compound & space group & system & theory & remark & result \\
\hline
K2AgAs & Cmcm & at 300 K & r²SCAN+rVV10 & - & lattice thermal conductivity 1.5 W/(m K); isotopically pure lattice thermal conductivity 1.5 W/(m K); lattice thermal conductivity in 100 nm grains 1.3 W/(m K); lattice thermal diffusivity 1.1 mm²/s; isochoric heat capacity 1.39 MJ/(m³ K); heat capacity weighted anharmonic linewidth percent of frequency 3.0 \\
FePd₅Au₄ & P4/mmm, No. 123 & - & r²SCAN & - & plasma frequency 5.42 eV; rms Fermi velocity 6.09 ×10⁵ m/s; resistivity times mean free path 11.3 ×10⁻¹⁶ Ω m²; lowest plasma frequency 4.16 eV; highest plasma frequency 5.95 eV; resistivity times mean free path along best axis 9.02 ×10⁻¹⁶ Ω m² \\
kesterite Cu₂ZnSnS₄ & - & geometry: r2SCAN & DD-r²SCANH with spin-orbit coupling & - & calculated least direct gap 1.18 eV \\
glassy Ge–Te–S (20 at.% Ge, 58 at.% Te and 22 at.% S) & - & - & r²SCAN+rVV10 & a learned potential made the glass; this method failed its lab check; its conductivities tend to be low & Allen-Feldman thermal conductivity (100 K) 0.118 W/(m K); Allen-Feldman thermal conductivity (150 K) 0.123 W/(m K); Allen-Feldman thermal conductivity (200 K) 0.125 W/(m K); Allen-Feldman thermal conductivity (250 K) 0.126 W/(m K); Allen-Feldman thermal conductivity (400 K) 0.127 W/(m K); Allen-Feldman thermal conductivity (500 K) 0.128 W/(m K) \\